First-principles data

PdAs2S4 [P21/c] was studied in r2SCAN+rVV10, where its E_form equals -0.09 eV atom⁻¹.
LaMgAu4Al2 [R-3m] was studied in r²SCAN, where its E_form equals -0.65 eV atom⁻¹.
Within r2SCAN+rVV10, Ni2Mo3O8 [P63mc, #186] is found to have an E_form of -1.86 eV atom⁻¹.
CrFe5Tl2 [I4/mmm, #139] was studied in LDA (remark: doubtful: it includes the strain energy of another functional's geometry), where its E_form equals 0.42 eV atom⁻¹.
Ca2LaYMg4Si4 [C2/m, #12] was studied in WC (remark: doubtful: it includes the strain energy of another functional's geometry), where its E_form equals -0.45 eV atom⁻¹.
U5O12Cl [Pmma, #51] was studied in r2SCAN+U, where its E_form equals -3.38 eV atom⁻¹. In experiments on U5O12Cl (phase not stated), the formation enthalpy is -5854.4 kJ/mol (single crystal, 298 K).
Within r2SCAN+rVV10, ordered Cs0.25Rb0.75H [I4/mmm, #139] is found to have an E_form of -0.28 eV atom⁻¹.
NbClF8 [Pcca, #54] was studied in r2SCAN+rVV10, where its E_form equals -2.31 eV atom⁻¹.
Within SevenNet-0 (machine-learned potential), PuIn [P4/mmm] is found to have an E_form of -0.38 eV atom⁻¹.
Within WC, Sc2InYN4 [Cmmm, #65] (remark: doubtful: it includes the strain energy of another functional's geometry) is found to have an E_form of -1.62 eV atom⁻¹.
Ba4RhAu2 [C2/m, #12] was studied in r²SCAN, where its E_form equals -0.49 eV atom⁻¹.
Within r2SCAN+rVV10, CsAuBr6 [P-1] is found to have an E_form of -0.66 eV atom⁻¹.
Ba8Ag2As [Cm, #8] was studied in r²SCAN, where its E_form equals -0.34 eV atom⁻¹.
C7H5Cl3O [P21/c] was studied in r2SCAN+rVV10, where its E_form equals -0.18 eV atom⁻¹.
Within r²SCAN, Cu3B7O13Cl [F-43c, #219] is found to have an E_form of -2.10 eV atom⁻¹.
Within MS2, pentaniobium trisilicide [I4/mcm, #140] is found to have an E_form of -0.64 eV atom⁻¹. Experimentally, Nb5Si3 (I4/mcm) has a formation enthalpy of -451.9 kJ/mol (tetragonal, 298 K).
A random mixed crystal of AlN1−xAsx (x = 0.033) [P63mc, #186] was studied in r²SCAN, where its E_form equals -1.54 eV atom⁻¹.
Within r2SCAN+D4, RaInO6I [P312, #149] is found to have an E_form of -1.58 eV atom⁻¹.
Within r²SCAN, CaYIr3Pt [R3m, #160] is found to have an E_form of -0.81 eV atom⁻¹.
Within r2SCAN+rVV10, Tl2OsI2Br4 [C2/m] is found to have an E_form of -0.49 eV atom⁻¹.
Within r2SCAN+rVV10, Ca2PrAs2Br [P-3m1] is found to have an E_form of -1.78 eV atom⁻¹.
Cu3Sn [Cmcm, #63] was studied in r²SCAN, where its E_form equals 0.03 eV atom⁻¹. In experiments on Cu3Sn (orthorhombic Cu3Ti type, Pmmn), the formation enthalpy is -32.8 kJ/mol.
Sr3ThFe4Sn12 [Pm-3n, #223] was studied in r²SCAN, where its E_form equals -0.16 eV atom⁻¹.
CrAsS3 [C2/m, #12] was studied in r2SCAN+rVV10, where its E_form equals -0.53 eV atom⁻¹.